Computed values

Compound  Symmetry  Theory  Result
CuAu6Zn3  P21/m, No. 11  r2SCAN  states at Fermi level with spin-orbit coupling 0.25 per eV per atom
Au3GaAl  Pmmn, No. 59  r2SCAN  states at Fermi level with spin-orbit coupling 0.24 per eV per atom
Li3U2HfS6  C2/m, No. 12  r2SCAN  states at Fermi level with spin-orbit coupling 0.25 per eV per atom
Mg5Pt6Sb  Immm, No. 71  r2SCAN  states at Fermi level with spin-orbit coupling 0.25 per eV per atom
ordered RhSb0.75As0.25  Pm, No. 6  r2SCAN  states at Fermi level with spin-orbit coupling 0.40 per eV per atom
YHf2N3  P-3m1, No. 164  r2SCAN  states at Fermi level with spin-orbit coupling 0.25 per eV per atom; cohesive energy with spin-orbit coupling 7.02 eV/atom
Zr3BTe  Cmcm  r2SCAN  states at Fermi level with spin-orbit coupling 0.39 per eV per atom
Na3Pu2SnS6  C2/m, No. 12  r2SCAN  states at Fermi level with spin-orbit coupling 0.46 per eV per atom
TaTe5  Cmcm, No. 63  r²SCAN+rVV10  states at Fermi level with spin-orbit coupling 0.44 per eV per atom
BaSrPt2As2  P-3m1  r²SCAN+rVV10  states at Fermi level with spin-orbit coupling 0.68 per eV per atom
Fe2MnSb  Fm-3m, No. 225  r2SCAN  states at Fermi level with spin-orbit coupling 0.67 per eV per atom
Rb2HgPtBr6  Fm-3m  r²SCAN+rVV10  states at Fermi level with spin-orbit coupling 0.04 per eV per atom
Sc2Au3Al  P-3m1, No. 164  r2SCAN  states at Fermi level with spin-orbit coupling 0.48 per eV per atom
SmCuSn  P63mc  r2SCAN  states at Fermi level with spin-orbit coupling 0.13 per eV per atom
Sc2SbSe  Pnma, No. 62  r2SCAN  states at Fermi level with spin-orbit coupling 0.43 per eV per atom
Y2AuZn3Al4  P-4m2  r2SCAN  states at Fermi level with spin-orbit coupling 0.31 per eV per atom
KRhPu2S4  Cmcm, No. 63  r2SCAN  states at Fermi level with spin-orbit coupling 0.90 per eV per atom
Na3Pt10Si5  R32, No. 155  r2SCAN  states at Fermi level with spin-orbit coupling 0.33 per eV per atom; cohesive energy with spin-orbit coupling 5.02 eV/atom
Cu2Ag3Au2  Cmmm, No. 65  r2SCAN  states at Fermi level with spin-orbit coupling 0.27 per eV per atom
MgTa2N3  P63/mcm, No. 193  r2SCAN  states at Fermi level with spin-orbit coupling 0.002 per eV per atom; cohesive energy with spin-orbit coupling 6.58 eV/atom
Ba5SnI4  I4/m, No. 87  r²SCAN+rVV10  states at Fermi level with spin-orbit coupling 0.43 per eV per atom
La4SnSb2  I-42d  r²SCAN+rVV10  states at Fermi level with spin-orbit coupling 1.09 per eV per atom
La3Y2Sb3  P63/mcm, No. 193  r²SCAN+rVV10  states at Fermi level with spin-orbit coupling 0.74 per eV per atom
FePd6Pt3  P21/m, No. 11  r2SCAN  states at Fermi level with spin-orbit coupling 1.05 per eV per atom
Sr2Au2Sb  Immm, No. 71  r²SCAN+rVV10  states at Fermi level with spin-orbit coupling 0.37 per eV per atom
Ag3Au4Ga  I4/mmm  r2SCAN  states at Fermi level with spin-orbit coupling 0.25 per eV per atom
HfTaMn  I4mm, No. 107  r2SCAN  states at Fermi level with spin-orbit coupling 0.86 per eV per atom; cohesive energy with spin-orbit coupling 5.59 eV/atom
CaZrPt2As2  P63/mmc, No. 194  r2SCAN  states at Fermi level with spin-orbit coupling 0.40 per eV per atom
Sr2Au6In  P-3m1  r2SCAN  states at Fermi level with spin-orbit coupling 0.34 per eV per atom
Pd2PtZn  P4/mmm, No. 123  r2SCAN  states at Fermi level with spin-orbit coupling 0.48 per eV per atom
BaCu2Sb2  I4/mmm, No. 139  r2SCAN  states at Fermi level with spin-orbit coupling 0.24 per eV per atom
BaRhIrZn  R3m, No. 160  r2SCAN  states at Fermi level with spin-orbit coupling 0.77 per eV per atom